Simulation summary

r²SCAN+SOC predicts that AsLa3S3 [P21/m, #11] (+1.6% uniaxial strain along [001]) has an energy relative to the unstrained cell of 1.693 meV/atom and a uniaxial stress, positive in tension of 1.154 GPa.

PET-OMat-S (machine-learned potential) gives FeRh4AuGa2 [P4/mmm] (-3% biaxial strain in the (001) plane) (remark: doubtful: it relaxed to a cell whose proportions differ from the given one's by over 8%) an energy relative to the unstrained cell of 5.899 meV/atom and a mean in-plane stress, positive in tension of -1.816 GPa.

MACE-MPA-0 (machine-learned potential) predicts that Ba2HfO6Ta [P4/mmm, #123] (+1% biaxial strain in the (110) plane) has an energy relative to the unstrained cell of 2.682 meV/atom and a mean in-plane stress, positive in tension of 2.894 GPa.

PBEsol predicts that chalcopyrite CuGaSe2 [I-42d] (+3.6% shear strain between [110] and [001]) has an energy relative to the unstrained cell of 3.596 meV/atom and a shear stress of 1.470 GPa.